[r²SCAN] LaNi2In2 (C2/m): elastic constant (C46) = -1.3 GPa
[r²SCAN] Ca8Cr3N8 (C2/m): elastic constant (C46) = 0.7 GPa
[r²SCAN] Zr2Pd2P3 (C2/m): elastic constant (C11) = 227 GPa, elastic constant (C12) = 96.9 GPa, elastic constant (C13) = 113 GPa, elastic constant (C22) = 223 GPa, elastic constant (C23) = 113 GPa, elastic constant (C33) = 229 GPa
[r²SCAN] La2Pt3ZnAl4 (P-4m2): elastic constant (C11) = 150 GPa, elastic constant (C12) = 87.3 GPa, elastic constant (C13) = 100 GPa, elastic constant (C33) = 151 GPa, elastic constant (C44) = 35.3 GPa, elastic constant (C66) = 11.6 GPa
[r²SCAN] La3Pd4 (R-3): elastic constant (C15) = -3.9 GPa
[r²SCAN] La2Mg4PdCu (Amm2): elastic constant (C44) = 27.0 GPa, elastic constant (C55) = 30.2 GPa, elastic constant (C66) = 48.3 GPa
[r²SCAN] TlSbF4 (P21/c): elastic constant (C46) = -2.0 GPa
[r²SCAN] Nb2V3Fe (R-3m): elastic constant (C11) = 299 GPa, elastic constant (C12) = 137 GPa, elastic constant (C13) = 146 GPa, elastic constant (C33) = 274 GPa, elastic constant (C44) = 81.0 GPa, elastic constant (C14) = 6.8 GPa
[r2SCAN+rVV10] CaScBi2 (R-3m): elastic constant (C11) = 65.6 GPa, elastic constant (C12) = 30.4 GPa, elastic constant (C13) = 44.3 GPa, elastic constant (C33) = 60.8 GPa, elastic constant (C44) = 33.8 GPa, elastic constant (C14) = 18.9 GPa
[r2SCAN+U] CaMnO(BO3) (Pnma): elastic constant (C11) = 158 GPa, elastic constant (C12) = 51.4 GPa, elastic constant (C13) = 87.4 GPa, elastic constant (C22) = 229 GPa, elastic constant (C23) = 114 GPa, elastic constant (C33) = 298 GPa
[r²SCAN] Sr2Pd6P (C2/m): elastic constant (C11) = 147 GPa, elastic constant (C12) = 70.3 GPa, elastic constant (C13) = 93.6 GPa, elastic constant (C22) = 156 GPa, elastic constant (C23) = 79.7 GPa, elastic constant (C33) = 141 GPa
[r²SCAN] Mg7Ni2In2 (Immm): elastic constant (C11) = 99.6 GPa, elastic constant (C12) = 38.4 GPa, elastic constant (C13) = 38.7 GPa, elastic constant (C22) = 99.4 GPa, elastic constant (C23) = 50.0 GPa, elastic constant (C33) = 67.2 GPa
[r2SCAN+U] CrP4O12 (C2/c): elastic constant (C44) = 0.4 GPa, elastic constant (C55) = 28.0 GPa, elastic constant (C66) = 33.5 GPa, elastic constant (C15) = -1.7 GPa, elastic constant (C25) = 12.3 GPa, elastic constant (C35) = -9.9 GPa
[r²SCAN] CuNb2O6 (P-1): elastic constant (C24) = -16.4 GPa, elastic constant (C25) = -27.2 GPa, elastic constant (C26) = 9.7 GPa, elastic constant (C34) = 2.8 GPa, elastic constant (C35) = -39.7 GPa, elastic constant (C36) = 3.7 GPa
[r²SCAN] vimsite (CaB2O2(OH)4): elastic constant (C11) = 147 GPa, elastic constant (C12) = 39.0 GPa, elastic constant (C13) = 32.3 GPa, elastic constant (C22) = 111 GPa, elastic constant (C23) = 60.1 GPa, elastic constant (C33) = 199 GPa
[r2SCAN+rVV10] MFM-300(Sc) (C16H8O10Sc2): elastic constant (C11) = 40.7 GPa, elastic constant (C12) = 39.3 GPa, elastic constant (C13) = 22.1 GPa, elastic constant (C33) = 103 GPa, elastic constant (C44) = 17.6 GPa, elastic constant (C66) = 15.0 GPa
[r2SCAN+rVV10] Ti2TeSe3 (Pm): elastic constant (C11) = 102 GPa, elastic constant (C12) = 25.9 GPa, elastic constant (C13) = 11.4 GPa, elastic constant (C22) = 101 GPa, elastic constant (C23) = 12.8 GPa, elastic constant (C33) = 36.0 GPa
[r²SCAN] CaP2 (P21/c): elastic constant (C46) = -6.0 GPa
[r²SCAN] NaAlAs2O7 (P21/c): elastic constant (C46) = 7.9 GPa
[r²SCAN] NiZnGa2 (Cmcm): elastic constant (C44) = 45.2 GPa, elastic constant (C55) = 75.9 GPa, elastic constant (C66) = 69.1 GPa
[r²SCAN] Ba2CoAgN (P4/mmm): elastic constant (C11) = 96.1 GPa, elastic constant (C12) = 25.8 GPa, elastic constant (C13) = 17.9 GPa, elastic constant (C33) = 194 GPa, elastic constant (C44) = 18.6 GPa, elastic constant (C66) = 15.6 GPa
[r2SCAN+rVV10] BaSnS2 (Pm): elastic constant (C44) = 30.3 GPa, elastic constant (C55) = 17.0 GPa, elastic constant (C66) = 38.1 GPa, elastic constant (C15) = -9.0 GPa, elastic constant (C25) = -0.4 GPa, elastic constant (C35) = -3.7 GPa
[r²SCAN] IrPdB (Fdd2): elastic constant (C44) = 40.2 GPa, elastic constant (C55) = 126 GPa, elastic constant (C66) = 68.7 GPa
[r²SCAN] Ti2V2N3 (C2/m): elastic constant (C44) = 132 GPa, elastic constant (C55) = 70.7 GPa, elastic constant (C66) = 196 GPa, elastic constant (C15) = 46.7 GPa